Formula, Symmetry, Functional, Remark, Result
Mn7CuO8, "P4/mmm, #123", r2SCAN meta-GGA, not the ground state, unit-cell volume 171.8 Å³; number of atoms in the cell 16
cupric oxide, "P42/mmc, #131", DFT (PBE), -, unit cell volume (Z = 2) 44.74 Å³
HfSn3O8, "P-4m2, #115", MACE-MPA-0 (machine-learned potential), -, unit cell volume (12 atoms) 139.2 Å³
BeCdZnSe3, "Imm2, #44", PBEsol+D3(BJ), -, unit-cell volume (Z = 2) 257.6 Å³
ScBe2, "Fd-3m, #227", DFT (PBE), -, unit cell volume 308.9 Å³; number of atoms in the cell 24; volume per atom 12.87 Å³
RbCdSbCl6, "P312, #149", DFT (PBEsol), -, unit cell volume 291.9 Å³; number of atoms in the cell 9; volume per atom 32.43 Å³
CoIr2Pd2, "P-3m1, #164", r2SCAN meta-GGA, -, conventional cell volume (Z = 2) 139.4 Å³
YPdGe, F-43m, DFT (PBE), -, conventional cell volume 265.8 Å³; number of formula units Z 4
NaBa2SbO, "P4/mmm, #123", SCAN, -, unit cell volume 143.0 Å³; number of formula units Z 1
NiIr4, Immm, r2SCAN meta-GGA, -, volume of the conventional unit cell 135.6 Å³; number of formula units Z 2
IrMn3Ag2, "Pm, #6", DFT (PBEsol), -, unit cell volume 87.07 Å³; number of atoms in the cell 6
TiNbCN, "I-4m2, #119", DFT (PBEsol), -, cell volume 163.8 Å³; number of formula units Z 4